Calculated properties

We ran r²SCAN on orthorhombic intermetallic Hf3NbNi2 (Fmm2) (remark: doubtful: two programs disagree under PBEsol) and found that its cell length c is 8.704 Å.
When tetragonal magnesium silver tin telluride MgAg2SnTe4 (I-4) (+2.4% strain applied along the [100] axis) is calculated with HSE, the cell length c is 12.64 Å, the theoretical density is 5.316 g/cc, the mean nearest-neighbor separation is 2.791 Å, the shortest Mg–X distance (X in the first shell) is 2.800 Å, the longest Mg bond length in the first coordination shell is 2.801 Å and the average transverse strain is -0.931 %.
When trigonal molybdenum chromium aluminum carbide MoCr3Al2C2 (P3m1) (biaxial ε_∥ = +0.5%, (10-10) plane) is calculated with r²SCAN, the cell length c is 12.93 Å, the theoretical density is 5.910 g/cc, the mean nearest-neighbor separation is 2.151 Å, the shortest Mo–X distance (X in the first shell) is 2.105 Å, the longest Mo bond length in the first coordination shell is 2.110 Å and the (10-10) out-of-plane strain is -0.275 %.